Calculated properties

formula; symmetry; system; method; result
ZnNi3Fe2O8; Cm; -; r2SCAN meta-GGA; lead of parallel spins over the best other order -118 meV per magnetic atom
Ru3Rh2; C2/m; +6.75% shear, axes [001] and [010]; DFT (PBE); "density of states within about 0.2 eV of the Fermi level 1.026 states/eV per atom; energy relative to the unstrained cell 27.64 meV/atom; shear stress 9.445 GPa"